DFT results

[r2SCAN meta-GGA] Zr2In5 (#127): plasma frequency = 3.11 eV, rms Fermi velocity = 4.14 ×10⁵ m/s, resistivity times mean free path = 22.6 ×10⁻¹⁶ Ω m², lowest plasma frequency = 1.90 eV, highest plasma frequency = 4.66 eV, resistivity times mean free path along best axis = 10.3 ×10⁻¹⁶ Ω m²
[r2SCAN shifted to the HSE06 gap] Rb3PuO4 (#13): refractive index at 589 nm (at 16° from a) = 1.80, refractive index at 589 nm (at 25° from b) = 1.91, refractive index at 589 nm (at 38° from c) = 1.96
[r2SCAN+U] elpasolite-type K2LiFeF6: elastic constant (C11) = 82.7 GPa, elastic constant (C12) = 41.0 GPa, elastic constant (C44) = 39.2 GPa
[r2SCAN meta-GGA] Ti2Ga3 (P4/m), (110) surface, ending in half a plane of Ga over TiGa: work function = 4.30 eV
[r2SCAN + spin-orbit coupling] In2O3 (#62) (remark: The undoped crystal's own electrons and holes change the coefficient by 10 μV/K or more up to 10¹⁸ per cm³ at 600 K and up to 10¹⁹ at 900 K, and the second set's often at heavier doping and lower temperature too. Those values, of which some even have their sign reversed, hang on the gap, and on giving electrons and holes the same relaxation time. r2SCAN usually makes a gap too narrow. HSE06 gives these bands a gap of 1.68 eV): undoped conductivity over relaxation time (600 K) = 0.0023 ×10¹⁸ per Ω m s, undoped conductivity over relaxation time (900 K) = 0.084 ×10¹⁸ per Ω m s
[r2SCAN meta-GGA] Ti3O3N2 (#8): electrons per atom (filled shells, Ti 3d) = 2.0, band centre from the valence band top (filled shells, Ti 3d) = -3.35 eV, electrons per atom (filled shells, O 2p) = 4.9, band centre from the valence band top (filled shells, O 2p) = -3.46 eV, electrons per atom (filled shells, N 2p) = 4.1, band centre from the valence band top (filled shells, N 2p) = -2.09 eV
[r2SCAN + spin-orbit coupling] AgPt2S4 (#10), positive charge carriers (holes) (remark: The undoped crystal's own electrons and holes change the coefficient by 10 μV/K or more up to 10¹⁸ per cm³ at 600 K and up to 10¹⁹ at 900 K, and the second set's often at heavier doping and lower temperature too. Those values, of which some even have their sign reversed, hang on the gap, and on giving electrons and holes the same relaxation time. r2SCAN usually makes a gap too narrow. HSE06 gives these bands a gap of 1.12 eV): Seebeck coefficient at 600 K (doping 1e+18 per cm³) = 218 μV/K, Seebeck coefficient at 600 K (doping 1e+19 per cm³) = 375 μV/K, Seebeck coefficient at 600 K (doping 1e+20 per cm³) = 194 μV/K, Seebeck coefficient at 600 K (doping 1e+21 per cm³) = 64 μV/K
[r2SCAN+rVV10] sanguite (KCuCl3) (P21/c), at 300 K: frequency below which heat is carried (50%) = 30 cm-1, frequency below which heat is carried (90%) = 125 cm-1
[r2SCAN+rVV10] orthorhombic antiperovskite Sr3SiO: field gradient Vzz (Si) = 1.00 ×10²¹ V/m², field gradient's asymmetry (Si) = 0.99, field gradient Vzz (O) = 0.156 ×10²¹ V/m², field gradient's asymmetry (O) = 0.44, quadrupole coupling size (O) = 0.096 MHz, highest NQR line (O) = 0.028 MHz
[r2SCAN+U] Mn6O11F (#8): magnetisation = 0.48 T
[DD-RSH-CAM] La3Ga5SnO14 (#150), nitrogen incorporated on the oxygen sublattice, 6g (0.08, 0.23, 0.76) (remark: By its imaginary polar vibration the perfect crystal would distort at 0 K, and these numbers are for the undistorted form): transition level above valence band (+3/+2) = 2.20 eV, transition level below conduction band (+3/+2) = 4.43 eV, transition level above valence band (0/-1) = 3.68 eV, transition level below conduction band (0/-1) = 2.95 eV
[r2SCAN meta-GGA] Sc3Ga2Al4 (#12): elastic constant (C11) = 190 GPa, elastic constant (C12) = 56.4 GPa, elastic constant (C13) = 21.1 GPa, elastic constant (C22) = 189 GPa, elastic constant (C23) = 53.8 GPa, elastic constant (C33) = 183 GPa